{"compound": "C14 ScOs2", "method": "r²SCAN", "volume of the conventional unit cell [Å³]": 198.1, "number of formula units Z": 4}
{"compound": "monoclinic Li2Ga2SeS3", "space_group": "C2, monoclinic", "method": "SevenNet-0 (machine-learned potential)", "volume of the conventional unit cell [Å³]": 341.8, "number of atoms in the cell": 16}
{"compound": "hexagonal La2Ag6AlGa3", "space_group": "P-6m2, hexagonal", "method": "vdW-DF-cx", "volume of the conventional unit cell [Å³]": 243.1, "number of formula units Z": 1}
{"compound": "Nb2IrB2", "space_group": "P4/mbm", "method": "r²SCAN", "volume of the conventional unit cell [Å³]": 120.1, "number of formula units Z": 2}
{"compound": "orthorhombic NiVO4", "space_group": "Imma, orthorhombic", "method": "GGA-PBEsol", "remark": "doubtful", "volume of the conventional unit cell (24 atoms) [Å³]": 222.6}
{"compound": "tetragonal Cd5OS4", "space_group": "I-4m2, tetragonal", "method": "r2SCAN+rVV10", "volume of the conventional unit cell [Å³]": 456.4, "number of formula units Z": 2}
{"compound": "Sc3S4", "space_group": "I4/mmm", "method": "GGA-PBEsol", "volume of the conventional unit cell [Å³]": 265.7, "number of atoms in the cell": 14}
{"compound": "orthorhombic Ru6Ga5Sn", "space_group": "Cmmm, orthorhombic", "method": "r²SCAN", "volume of the conventional unit cell [Å³]": 336.4, "number of atoms in the cell": 24}